Calculated properties

When Pa2ZnSi3 (P-6m2) is calculated with r2SCAN, the field gradient Vzz (Zn) is -0.94 ×10²¹ V/m², the field gradient's asymmetry (Zn) is 0.00, the quadrupole coupling size (Zn) is 2.78 MHz and the highest NQR line (Zn) is 0.833 MHz. When Nb4WRh (P2/m) is calculated with r2SCAN, the field gradient Vzz (W) is 9.38 ×10²¹ V/m², the field gradient's asymmetry (W) is 0.62, the field gradient Vzz (Rh) is 6.04 ×10²¹ V/m² and the field gradient's asymmetry (Rh) is 0.95. We ran r2SCAN on CoSnS (P21/c) and found that its field gradient Vzz (Co) is -4.98 ×10²¹ V/m², its field gradient's asymmetry (Co) is 0.29, its quadrupole coupling size (Co) is 50.6 MHz, its highest NQR line (Co) is 10.7 MHz, its field gradient Vzz (Sn) is 19.5 ×10²¹ V/m² and its field gradient's asymmetry (Sn) is 0.64. We ran r2SCAN on PdCu3Zn4 (P4/mmm) and found that its field gradient Vzz (Zn) is 1.05 ×10²¹ V/m², its field gradient's asymmetry (Zn) is 0.83, its quadrupole coupling size (Zn) is 3.11 MHz and its highest NQR line (Zn) is 0.845 MHz. When MnNi4Pt (Cmmm) is calculated with r2SCAN, the field gradient Vzz (Mn) is 1.67 ×10²¹ V/m², the field gradient's asymmetry (Mn) is 0.31, the quadrupole coupling size (Mn) is 13.4 MHz and the highest NQR line (Mn) is 3.93 MHz. When Mn2CrTi3(PO4)6 (R3) is calculated with r²SCAN+U, the field gradient Vzz (Cr) is 0.55 ×10²¹ V/m², the field gradient's asymmetry (Cr) is 0.00, the quadrupole coupling size (Cr) is 2.00 MHz and the highest NQR line (Cr) is 0.998 MHz. When BaZnV2O7 (P21/c) is calculated with r2SCAN, the field gradient Vzz (Ba) is 10.2 ×10²¹ V/m², the field gradient's asymmetry (Ba) is 0.59, the quadrupole coupling size (Ba) is 58.3 MHz, the highest NQR line (Ba) is 30.8 MHz, the field gradient Vzz (Zn) is -5.48 ×10²¹ V/m² and the field gradient's asymmetry (Zn) is 0.95. When C10H4F2O2S (Pnma) is calculated with r²SCAN+rVV10, the field gradient Vzz (O) is 17.2 ×10²¹ V/m², the field gradient's asymmetry (O) is 0.76, the quadrupole coupling size (O) is 10.7 MHz, the highest NQR line (O) is 2.93 MHz, the field gradient Vzz (S) is 17.3 ×10²¹ V/m² and the field gradient's asymmetry (S) is 0.69. When C6H10Br2Cl2CuN8 (P21/c) is calculated with r²SCAN+rVV10, the field gradient Vzz (Cu) is -8.04 ×10²¹ V/m², the field gradient's asymmetry (Cu) is 0.20, the quadrupole coupling size (Cu) is 42.7 MHz, the highest NQR line (Cu) is 21.5 MHz, the field gradient Vzz (Br) is 26.7 ×10²¹ V/m² and the field gradient's asymmetry (Br) is 0.02. When LaCo2B2N (I4/mmm) is calculated with r2SCAN, the field gradient Vzz (N) is 2.06 ×10²¹ V/m², the field gradient's asymmetry (N) is 0.00, the quadrupole coupling size (N) is 1.02 MHz and the highest NQR line (N) is 0.763 MHz. We ran r2SCAN on Mo4Zn5 (I4/mmm) and found that its field gradient Vzz (Mo) is 3.05 ×10²¹ V/m², its field gradient's asymmetry (Mo) is 0.88, its quadrupole coupling size (Mo) is 1.62 MHz and its highest NQR line (Mo) is 0.438 MHz. We ran r2SCAN on Ca2ScVO6 (P21/c) and found that its field gradient Vzz (Ca) is -2.06 ×10²¹ V/m², its field gradient's asymmetry (Ca) is 0.17, its quadrupole coupling size (Ca) is 2.04 MHz, its highest NQR line (Ca) is 0.435 MHz, its field gradient Vzz (Sc) is -0.54 ×10²¹ V/m² and its field gradient's asymmetry (Sc) is 0.42. We ran r²SCAN+rVV10 on CsC6HO4Cl2·2H2O (P21/c) and found that its field gradient Vzz (Cs) is 4.81 ×10²¹ V/m², its field gradient's asymmetry (Cs) is 0.57, its quadrupole coupling size (Cs) is 0.399 MHz and its highest NQR line (Cs) is 0.083 MHz. When YIr5Si2 (Immm) is calculated with r2SCAN, the field gradient Vzz (Y) is 4.88 ×10²¹ V/m², the field gradient's asymmetry (Y) is 0.39, the field gradient Vzz (Si) is 3.70 ×10²¹ V/m² and the field gradient's asymmetry (Si) is 0.61. We ran r2SCAN on Sr3HoRhO6 (R-3c) and found that its field gradient Vzz (O) is 8.00 ×10²¹ V/m², its field gradient's asymmetry (O) is 0.16, its quadrupole coupling size (O) is 4.95 MHz and its highest NQR line (O) is 1.48 MHz. When KSrCrF6 (P-31c) is calculated with r²SCAN+U, the field gradient Vzz (F) is 7.49 ×10²¹ V/m² and the field gradient's asymmetry (F) is 0.19. We ran r2SCAN on Sr2Ag4Zn3 (Fmmm) and found that its field gradient Vzz (Sr) is 2.95 ×10²¹ V/m², its field gradient's asymmetry (Sr) is 0.46, its quadrupole coupling size (Sr) is 21.7 MHz, its highest NQR line (Sr) is 3.56 MHz, its field gradient Vzz (Ag) is 6.36 ×10²¹ V/m² and its field gradient's asymmetry (Ag) is 0.90. We ran r²SCAN+U on RaGdFe2O5 (P4/mmm) and found that its field gradient Vzz (Fe) is -1.08 ×10²¹ V/m² and its field gradient's asymmetry (Fe) is 0.30. We ran r2SCAN on Pt9Cu2Zn (P4/mmm) and found that its field gradient Vzz (Zn) is -0.15 ×10²¹ V/m², its field gradient's asymmetry (Zn) is 0.00, its quadrupole coupling size (Zn) is 0.454 MHz and its highest NQR line (Zn) is 0.136 MHz. We ran r2SCAN on TaNi6Al (P63/mmc) and found that its field gradient Vzz (Ta) is -4.49 ×10²¹ V/m², its field gradient's asymmetry (Ta) is 0.00, its quadrupole coupling size (Ta) is 345 MHz, its highest NQR line (Ta) is 73.8 MHz and its field gradient Vzz (Al) is -0.03 ×10²¹ V/m². We ran r2SCAN on ZrWB2 (Amm2) and found that its field gradient Vzz (Zr) is -0.53 ×10²¹ V/m², its field gradient's asymmetry (Zr) is 0.76, its quadrupole coupling size (Zr) is 2.24 MHz, its highest NQR line (Zr) is 0.615 MHz, its field gradient Vzz (W) is 8.61 ×10²¹ V/m² and its field gradient's asymmetry (W) is 0.13. When C14 ZrFe2 (P63/mmc) is calculated with r2SCAN, the field gradient Vzz (Zr) is -0.11 ×10²¹ V/m², the field gradient's asymmetry (Zr) is 0.00, the quadrupole coupling size (Zr) is 0.456 MHz and the highest NQR line (Zr) is 0.137 MHz. We ran r²SCAN+rVV10 on La6AsP5 (C2/m) and found that its field gradient Vzz (As) is 0.06 ×10²¹ V/m², its field gradient's asymmetry (As) is 0.38, its quadrupole coupling size (As) is 0.444 MHz and its highest NQR line (As) is 0.227 MHz. When PtIrTe6 (R-3) is calculated with r²SCAN+rVV10, the field gradient Vzz (Te) is -18.9 ×10²¹ V/m² and the field gradient's asymmetry (Te) is 0.43. We ran r²SCAN+U on LiFePtO4 (Imma) and found that its field gradient Vzz (Li) is -0.067 ×10²¹ V/m², its field gradient's asymmetry (Li) is 0.31, its quadrupole coupling size (Li) is 0.065 MHz, its highest NQR line (Li) is 0.033 MHz, its field gradient Vzz (Fe) is 4.67 ×10²¹ V/m² and its field gradient's asymmetry (Fe) is 0.43. When Mo2Ir3B5 (Imm2) is calculated with r2SCAN, the field gradient Vzz (Mo) is 5.14 ×10²¹ V/m², the field gradient's asymmetry (Mo) is 0.90, the quadrupole coupling size (Mo) is 2.74 MHz and the highest NQR line (Mo) is 0.735 MHz. We ran r2SCAN on YCo2P2 (P-3m1) and found that its field gradient Vzz (P) is -0.74 ×10²¹ V/m² and its field gradient's asymmetry (P) is 0.00. When TlMnCl3 (Pnma) is calculated with r²SCAN+U+rVV10, the field gradient Vzz (Tl) is -4.60 ×10²¹ V/m², the field gradient's asymmetry (Tl) is 0.05, the field gradient Vzz (Mn) is 1.67 ×10²¹ V/m², the field gradient's asymmetry (Mn) is 0.90, the quadrupole coupling size (Mn) is 13.3 MHz and the highest NQR line (Mn) is 3.59 MHz. We ran r2SCAN on Sc3MgO (Cmcm) and found that its field gradient Vzz (Mg) is 1.29 ×10²¹ V/m², its field gradient's asymmetry (Mg) is 0.74, its quadrupole coupling size (Mg) is 6.20 MHz, its highest NQR line (Mg) is 1.71 MHz, its field gradient Vzz (O) is 0.69 ×10²¹ V/m² and its field gradient's asymmetry (O) is 0.79. When FrBaPS4 (Pnma) is calculated with r²SCAN+rVV10, the field gradient Vzz (Fr) is -13.2 ×10²¹ V/m², the field gradient's asymmetry (Fr) is 0.69, the field gradient Vzz (Ba) is -5.94 ×10²¹ V/m², the field gradient's asymmetry (Ba) is 0.34, the quadrupole coupling size (Ba) is 33.9 MHz and the highest NQR line (Ba) is 17.3 MHz. We ran r2SCAN on YPdGe2 (R-3m) and found that its field gradient Vzz (Y) is 2.16 ×10²¹ V/m², its field gradient's asymmetry (Y) is 0.00, its field gradient Vzz (Pd) is 0.04 ×10²¹ V/m², its field gradient Vzz (Ge) is 3.80 ×10²¹ V/m², its field gradient's asymmetry (Ge) is 0.00 and its quadrupole coupling size (Ge) is 18.0 MHz. We ran r2SCAN on ordered Mg0.5Cd0.5 (Pmma) and found that its field gradient Vzz (Mg) is -0.09 ×10²¹ V/m², its field gradient's asymmetry (Mg) is 0.53, its quadrupole coupling size (Mg) is 0.443 MHz, its highest NQR line (Mg) is 0.127 MHz, its field gradient Vzz (Cd) is 1.78 ×10²¹ V/m² and its field gradient's asymmetry (Cd) is 0.10.